{"compound": "monoclinic IrSiS", "space_group": "P21/c, No. 14", "method": "DFT (r2SCAN)", "entropy of lattice vibrations at 50 K [J/(mol K)]": 3.6, "entropy of lattice vibrations at 100 K [J/(mol K)]": 15.6, "entropy of lattice vibrations at 200 K [J/(mol K)]": 43.5, "entropy of lattice vibrations at 298 K [J/(mol K)]": 66.6, "entropy of lattice vibrations at 600 K [J/(mol K)]": 114.3, "entropy of lattice vibrations at 1000 K [J/(mol K)]": 151.5}
{"compound": "monoclinic Fe3Si2O8", "space_group": "P21/c, No. 14", "method": "r2SCAN+U", "entropy of lattice vibrations at 50 K [J/(mol K)]": 6, "entropy of lattice vibrations at 100 K [J/(mol K)]": 39, "entropy of lattice vibrations at 200 K [J/(mol K)]": 124, "entropy of lattice vibrations at 298 K [J/(mol K)]": 202, "entropy of lattice vibrations at 600 K [J/(mol K)]": 384, "entropy of lattice vibrations at 1000 K [J/(mol K)]": 537}
{"compound": "Zr6Ni16Ge7", "space_group": "Fm-3m", "method": "DFT (r2SCAN)", "entropy of lattice vibrations at 50 K [J/(mol K)]": 49, "entropy of lattice vibrations at 100 K [J/(mol K)]": 238, "entropy of lattice vibrations at 200 K [J/(mol K)]": 606, "entropy of lattice vibrations at 298 K [J/(mol K)]": 864, "entropy of lattice vibrations at 600 K [J/(mol K)]": 1351, "entropy of lattice vibrations at 1000 K [J/(mol K)]": 1717}
{"compound": "triclinic Y6PdBr10", "space_group": "P-1, No. 2", "method": "r2SCAN+rVV10", "entropy of lattice vibrations at 50 K [J/(mol K)]": 126, "entropy of lattice vibrations at 100 K [J/(mol K)]": 309, "entropy of lattice vibrations at 200 K [J/(mol K)]": 564, "entropy of lattice vibrations at 298 K [J/(mol K)]": 726, "entropy of lattice vibrations at 600 K [J/(mol K)]": 1018, "entropy of lattice vibrations at 1000 K [J/(mol K)]": 1232}
{"compound": "tetragonal Fe3B2", "space_group": "P4/mbm, No. 127", "method": "DFT (r2SCAN)", "entropy of lattice vibrations at 50 K [J/(mol K)]": 1.5, "entropy of lattice vibrations at 100 K [J/(mol K)]": 13.5, "entropy of lattice vibrations at 200 K [J/(mol K)]": 50.0, "entropy of lattice vibrations at 298 K [J/(mol K)]": 84.5, "entropy of lattice vibrations at 600 K [J/(mol K)]": 159.5, "entropy of lattice vibrations at 1000 K [J/(mol K)]": 220.0}
{"compound": "rhombohedral Sb8Te9", "space_group": "R-3m, No. 166", "method": "r2SCAN+rVV10", "entropy of lattice vibrations at 50 K [J/(mol K)]": 163, "entropy of lattice vibrations at 100 K [J/(mol K)]": 381, "entropy of lattice vibrations at 200 K [J/(mol K)]": 651, "entropy of lattice vibrations at 298 K [J/(mol K)]": 816, "entropy of lattice vibrations at 600 K [J/(mol K)]": 1110, "entropy of lattice vibrations at 1000 K [J/(mol K)]": 1326}
{"compound": "orthorhombic Ag2SnTe2S", "space_group": "Cmc21, No. 36", "method": "r2SCAN+rVV10", "entropy of lattice vibrations at 50 K [J/(mol K)]": 66.0, "entropy of lattice vibrations at 100 K [J/(mol K)]": 132.0, "entropy of lattice vibrations at 200 K [J/(mol K)]": 220.2, "entropy of lattice vibrations at 298 K [J/(mol K)]": 277.2, "entropy of lattice vibrations at 600 K [J/(mol K)]": 379.2, "entropy of lattice vibrations at 1000 K [J/(mol K)]": 455.4}
{"compound": "orthorhombic BaDy2S4", "space_group": "Pnma, No. 62", "method": "r2SCAN+rVV10", "entropy of lattice vibrations at 50 K [J/(mol K)]": 26.6, "entropy of lattice vibrations at 100 K [J/(mol K)]": 81.2, "entropy of lattice vibrations at 200 K [J/(mol K)]": 172.2, "entropy of lattice vibrations at 298 K [J/(mol K)]": 235.2, "entropy of lattice vibrations at 600 K [J/(mol K)]": 352.8, "entropy of lattice vibrations at 1000 K [J/(mol K)]": 441.0}
{"compound": "orthorhombic BaGaF5", "space_group": "P212121, No. 19", "method": "DFT (r2SCAN)", "entropy of lattice vibrations at 50 K [J/(mol K)]": 18.2, "entropy of lattice vibrations at 100 K [J/(mol K)]": 56.7, "entropy of lattice vibrations at 200 K [J/(mol K)]": 128.8, "entropy of lattice vibrations at 298 K [J/(mol K)]": 184.8, "entropy of lattice vibrations at 600 K [J/(mol K)]": 296.1, "entropy of lattice vibrations at 1000 K [J/(mol K)]": 382.9}
{"compound": "rhombohedral YBiMg2O6", "space_group": "R3, No. 146", "method": "DFT (r2SCAN)", "entropy of lattice vibrations at 50 K [J/(mol K)]": 9, "entropy of lattice vibrations at 100 K [J/(mol K)]": 38, "entropy of lattice vibrations at 200 K [J/(mol K)]": 114, "entropy of lattice vibrations at 298 K [J/(mol K)]": 183, "entropy of lattice vibrations at 600 K [J/(mol K)]": 335, "entropy of lattice vibrations at 1000 K [J/(mol K)]": 457}
{"compound": "tetragonal ZnFe2F6", "space_group": "P42/mnm, No. 136", "method": "r2SCAN+U", "entropy of lattice vibrations at 50 K [J/(mol K)]": 14.4, "entropy of lattice vibrations at 100 K [J/(mol K)]": 57.6, "entropy of lattice vibrations at 200 K [J/(mol K)]": 149.4, "entropy of lattice vibrations at 298 K [J/(mol K)]": 222.3, "entropy of lattice vibrations at 600 K [J/(mol K)]": 366.3, "entropy of lattice vibrations at 1000 K [J/(mol K)]": 478.8}
{"compound": "triclinic MgMo2O2(PO4)2", "space_group": "P-1, No. 2", "method": "r2SCAN+U", "entropy of lattice vibrations at 50 K [J/(mol K)]": 10, "entropy of lattice vibrations at 100 K [J/(mol K)]": 48, "entropy of lattice vibrations at 200 K [J/(mol K)]": 146, "entropy of lattice vibrations at 298 K [J/(mol K)]": 232, "entropy of lattice vibrations at 600 K [J/(mol K)]": 436, "entropy of lattice vibrations at 1000 K [J/(mol K)]": 612}